Computed values

Q: What does r²SCAN+rVV10 give for perovskite KMgF$_{3}$ (Pm$\bar{3}$m, #221)?
A: The energy of cohesion is 4.70 eV atom⁻¹.

Measurements on Ir2S3 (Pbcn) find a cohesive energy of 5.06 eV per atom.
Task: estimate the diffusion Monte Carlo result for Ir2S3 (Pbcn) (on the r2SCAN structure).
Answer: energy of cohesion 4.89 eV atom⁻¹

Q: What does r²SCAN give for β-LiGaO$_{2}$?
A: The energy of cohesion is 4.74 eV atom⁻¹.

When Ga2O3 (C2/m) is measured, the cohesive energy is 4.94 eV per atom (heats of formation).
Task: estimate the RPA result for β-Ga2O3 (C2/m) (on the r2SCAN structure).
Answer: energy of cohesion 4.71 eV atom⁻¹

Q: What does r²SCAN+rVV10 give for cubic perovskite SrTiO$_{3}$?
A: The energy of cohesion is 6.61 eV atom⁻¹.